Computed values

calcium silver magnesium fluoride CaAg2MgF6 in P2_1/c, monoclinic by r2SCAN => bulk modulus K 82 GPa